Calculated properties

Crystal & Symmetry & Functional & Hyperbolic window width [eV] & ⟨ε2^inter⟩ (800–2500 nm) \\
\hline
orthorhombic Ca4Cu3Ag & No. 25 & r2SCAN & 0.00 & 26 \\
hexagonal Y3Mg3Pd2Ag & No. 189 & r2SCAN & 0.00 & 42 \\
orthorhombic Y2In3Si & No. 25 & r2SCAN & 0.00 & 34 \\
orthorhombic Pd4Pt2B & No. 70 & r2SCAN & 0.00 & 43 \\
orthorhombic SrPtGa2 & No. 63 & r2SCAN & 0.00 & 31 \\
rhombohedral SrNiRh2Ga4 & No. 166 & r2SCAN & 0.00 & 30 \\
orthorhombic ScIr5 & No. 65 & r2SCAN & 0.00 & 57 \\
monoclinic Ba3Pd2Zn4 & No. 12 & r2SCAN & 0.00 & 29 \\
rhombohedral SrCu2Zn & No. 160 & r2SCAN & 0.00 & 28 \\
tetragonal MgHfZn2 & No. 123 & r2SCAN & 0.00 & 35 \\
tetragonal Mg2Ni5GaB2 & No. 127 & r2SCAN & 0.00 & 37 \\
LaPdCuGa & R3m & r2SCAN & 0.00 & 33 \\